Calculated properties

Q: What does PBEsol give for YScCu6 (P4/mmm)?
A: The volume of the unit cell (8 atoms) is 117.0 Å³.

Task: estimate the r²SCAN result for Hf₂V₂C₃ (R3m, #160).
Answer: cell volume (hexagonal axes) 250.5 Å³ and number of atoms in the cell 21

Task: estimate the r2SCAN+U result for NbMnBa₃O₇ (I4mm, #107).
Answer: conventional cell volume (24 atoms) 358.8 Å³ and volume per atom 14.95 Å³

Task: estimate the r2SCAN+rVV10 result for PdBi₂O₄ (P4mm, #99).
Answer: unit cell volume 109.8 Å³, number of atoms in the cell 7 and volume per atom 15.68 Å³

Q: What does PBE give for Pb2NbSnO6 (Pmm2)?
A: The volume of the unit cell is 164.0 Å³ and the number of atoms in the cell is 10.

Q: What does LDA give for Ru2Ge3 (P-4c2)?
A: The volume of the unit cell (20 atoms) is 295.0 Å³.

Task: estimate the r²SCAN result for Hf3Al3C (Fd-3m).
Answer: unit cell volume (112 atoms) 1835 Å³ and volume per atom 16.38 Å³

Task: estimate the r²SCAN result for ZnWO4 (P2/c).
Answer: cell volume V 131.5 Å³ and number of atoms in the cell 12

Q: What does r²SCAN give for SnPd₂U₂ (P4/mbm, #127)?
A: The volume of the conventional unit cell (10 atoms) is 228.0 Å³ and the volume per atom is 22.80 Å³.

Q: What does PBEsol give for InPdIrSc (I-4m2, #119)?
A: The unit cell volume (8 atoms) is 132.6 Å³.

Task: estimate the PBEsol result for Sn₇Nb₁₀ (P-31m, #162).
Answer: cell volume (17 atoms) 326.1 Å³

Q: What does HSE06 give for BiCs₄SbO₅ (Cm, #8)?
A: The unit-cell volume is 626.5 Å³, the number of atoms in the cell is 22 and the volume per atom is 28.48 Å³.